First-principles data

r²SCAN+rVV10 run on C₁₈H₁₄N₂O (C2/c) finished: number of 2p electrons per nitrogen atom in filled states = 3.5, occupied N 2p band center relative to the valence band maximum = -3.76 eV
r2SCAN meta-GGA run on Sc3MoC4 (Immm) finished: number of 3d electrons per scandium atom in filled states = 1.8, scandium 3d band centre (filled states only, Fermi level at zero) = -2.67 eV, number of 4d electrons per molybdenum atom in filled states = 5.1, molybdenum 4d band centre (filled states only, Fermi level at zero) = -2.48 eV, number of 2p electrons per carbon atom in filled states = 3.3, carbon 2p band centre (filled states only, Fermi level at zero) = -4.34 eV
r²SCAN+rVV10 run on C₈H₁₀K₂O₁₀ (P2₁/c) finished: number of 2p electrons per oxygen atom in filled states = 4.8, occupied O 2p band center relative to the valence band maximum = -3.03 eV
r2SCAN meta-GGA run on Ca8Pt2Au (Cm) finished: number of 5d electrons per platinum atom in filled states = 9.5, platinum 5d band centre (filled states only, Fermi level at zero) = -3.16 eV, number of 5d electrons per gold atom in filled states = 9.9, gold 5d band centre (filled states only, Fermi level at zero) = -4.76 eV
r2SCAN meta-GGA run on CuScW2O8 (C2/c) finished: number of 3d electrons per copper atom in filled states = 9.6, occupied Cu 3d band center relative to the valence band maximum = -0.84 eV, number of 3d electrons per scandium atom in filled states = 1.1, occupied Sc 3d band center relative to the valence band maximum = -5.62 eV, number of 5d electrons per tungsten atom in filled states = 3.1, occupied W 5d band center relative to the valence band maximum = -6.66 eV
r2SCAN meta-GGA run on Ir2 La1 O6 (P-31m) finished: number of 2p electrons per oxygen atom in filled states = 4.8, occupied O 2p band center relative to the valence band maximum = -4.29 eV
r2SCAN meta-GGA run on Ge3 La2 Rh4 Si1 (P-4m2) finished: number of 5d electrons per lanthanum atom in filled states = 2.1, lanthanum 5d band centre (filled states only, Fermi level at zero) = -2.73 eV, number of 4f electrons per lanthanum atom in filled states = 0.2, lanthanum 4f band centre (filled states only, Fermi level at zero) = -1.89 eV, number of 4d electrons per rhodium atom in filled states = 8.3, rhodium 4d band centre (filled states only, Fermi level at zero) = -2.81 eV
r²SCAN+rVV10 run on Ge1 Pt1 Se4 (C2/m) finished: number of 5d electrons per platinum atom in filled states = 8.4, occupied Pt 5d band center relative to the valence band maximum = -4.29 eV, number of 4s electrons per germanium atom in filled states = 1.4, occupied Ge 4s band center relative to the valence band maximum = -9.14 eV, number of 4p electrons per germanium atom in filled states = 2.3, number of 4p electrons per selenium atom in filled states = 4.3
r²SCAN+rVV10 run on Cu2InAlTe4 (I-42m) finished: number of 3d electrons per copper atom in filled states = 9.8, occupied Cu 3d band center relative to the valence band maximum = -2.20 eV, number of 5s electrons per indium atom in filled states = 1.2, occupied In 5s band center relative to the valence band maximum = -6.44 eV, number of 5p electrons per indium atom in filled states = 1.7, number of 3p electrons per aluminum atom in filled states = 1.8
r2SCAN meta-GGA run on Ag2 Au4 Ba3 (C2/m) finished: number of 5p electrons per barium atom in filled states = 6.0, barium 5p band centre (filled states only, Fermi level at zero) = -14.13 eV, number of 4d electrons per silver atom in filled states = 9.9, silver 4d band centre (filled states only, Fermi level at zero) = -4.96 eV, number of 5d electrons per gold atom in filled states = 9.8, gold 5d band centre (filled states only, Fermi level at zero) = -4.48 eV
r2SCAN meta-GGA run on Fe6 In1 N2 Zn1 (R-3m) finished: number of 5p electrons per indium atom in filled states = 2.8, indium 5p band centre (filled states only, Fermi level at zero) = -3.83 eV, number of 2p electrons per nitrogen atom in filled states = 4.3, nitrogen 2p band centre (filled states only, Fermi level at zero) = -6.94 eV
r²SCAN+rVV10 run on Ac1 K1 Te2 (P6₃/mmc) finished: number of 3p electrons per potassium atom in filled states = 6.0, occupied K 3p band center relative to the valence band maximum = -13.43 eV, number of 6d electrons per actinium atom in filled states = 1.8, number of 5f electrons per actinium atom in filled states = 0.4, occupied Ac 5f band center relative to the valence band maximum = -1.74 eV, number of 5s electrons per tellurium atom in filled states = 1.7
r2SCAN meta-GGA run on thallium hexafluoroarsenate (R-3) finished: number of 6s electrons per thallium atom in filled states = 2.0, occupied Tl 6s band center relative to the valence band maximum = -0.72 eV, number of 6p electrons per thallium atom in filled states = 0.3, occupied Tl 6p band center relative to the valence band maximum = -3.27 eV, number of 4s electrons per arsenic atom in filled states = 0.6, occupied As 4s band center relative to the valence band maximum = -9.46 eV
r2SCAN meta-GGA run on In1 Rh2 Zn1 (P4/mmm) finished: number of 5p electrons per indium atom in filled states = 2.1, indium 5p band centre (filled states only, Fermi level at zero) = -3.96 eV
r2SCAN meta-GGA run on platinum(II,IV) oxide (Pm-3n) finished: number of 5d electrons per platinum atom in filled states = 8.0, platinum 5d band centre (filled states only, Fermi level at zero) = -3.43 eV, number of 2p electrons per oxygen atom in filled states = 4.9, oxygen 2p band centre (filled states only, Fermi level at zero) = -4.73 eV
r2SCAN meta-GGA run on Ac2 O6 Ru1 (P2₁/c) finished: number of 2p electrons per oxygen atom in filled states = 4.7, occupied O 2p band center relative to the valence band maximum = -2.55 eV
r2SCAN meta-GGA run on Nb2CoAs (P21/m) finished: number of 4d electrons per niobium atom in filled states = 4.3, niobium 4d band centre (filled states only, Fermi level at zero) = -2.63 eV, number of 3d electrons per cobalt atom in filled states = 7.8, cobalt 3d band centre (filled states only, Fermi level at zero) = -2.34 eV, number of 4s electrons per arsenic atom in filled states = 1.5, arsenic 4s band centre (filled states only, Fermi level at zero) = -12.70 eV
r2SCAN meta-GGA run on ScMnP (Pnma) finished: number of 3d electrons per scandium atom in filled states = 2.1, scandium 3d band centre (filled states only, Fermi level at zero) = -2.40 eV, number of 3d electrons per manganese atom in filled states = 5.8, manganese 3d band centre (filled states only, Fermi level at zero) = -2.60 eV, number of 3p electrons per phosphorus atom in filled states = 4.1, phosphorus 3p band centre (filled states only, Fermi level at zero) = -4.38 eV
r2SCAN meta-GGA run on Bi2 O6 Zn1 (P4₂/mnm) finished: number of 2p electrons per oxygen atom in filled states = 5.0, oxygen 2p band centre (filled states only, Fermi level at zero) = -2.22 eV
r2SCAN meta-GGA run on C1 Cl8 Sc5 (C2/m) finished: number of 3d electrons per scandium atom in filled states = 1.7, scandium 3d band centre (filled states only, Fermi level at zero) = -3.43 eV, number of 2p electrons per carbon atom in filled states = 3.5, carbon 2p band centre (filled states only, Fermi level at zero) = -2.96 eV, number of 3p electrons per chlorine atom in filled states = 5.4, chlorine 3p band centre (filled states only, Fermi level at zero) = -5.87 eV
r²SCAN+rVV10 run on C₁₆H₁₃Cl₂FN₂OS (P-1) finished: number of 2p electrons per fluorine atom in filled states = 5.2, occupied F 2p band center relative to the valence band maximum = -6.66 eV
r²SCAN+rVV10 run on C₁₀H₆Cl₂N₂O₂ (P2₁/c) finished: number of 2p electrons per nitrogen atom in filled states = 3.6, occupied N 2p band center relative to the valence band maximum = -3.85 eV, number of 3p electrons per chlorine atom in filled states = 5.1, occupied Cl 3p band center relative to the valence band maximum = -2.80 eV
r2SCAN meta-GGA run on As4 La3 Pt4 (Immm) finished: number of 5d electrons per lanthanum atom in filled states = 2.1, lanthanum 5d band centre (filled states only, Fermi level at zero) = -2.96 eV, number of 4f electrons per lanthanum atom in filled states = 0.2, lanthanum 4f band centre (filled states only, Fermi level at zero) = -2.25 eV, number of 5d electrons per platinum atom in filled states = 8.9, platinum 5d band centre (filled states only, Fermi level at zero) = -3.64 eV
r2SCAN meta-GGA run on Al2 B1 Fe2 Y1 (P4/mmm) finished: number of 2p electrons per boron atom in filled states = 2.6, boron 2p band centre (filled states only, Fermi level at zero) = -3.43 eV